Computed values

We ran r2SCAN on Ru6Ga5Al (space group Cmmm) and found that its formation energy per atom is -0.39 eV per atom.
When Sb₂TeS₂ (space group No. 166) is calculated with r2SCAN + spin-orbit coupling, the hole-band spin splitting is 0.00 meV, the α (VB spin splitting) is 0.00 eV Å, the energy separation of the spin-split conduction bands is 0.00 meV and the conduction-band spin-splitting coefficient α is 0.00 eV Å.
When Y₂PdCuGa₄ (space group No. 38) is calculated with r2SCAN, the bulk modulus B0 is 101 GPa.
When C₁₀H₁₈N₂NiO₈ (space group No. 14) is calculated with r2SCAN+rVV10, the valence band edge splitting ΔEv between spin channels is 0.32 eV and the CBM offset between the two spin channels is 0.30 eV.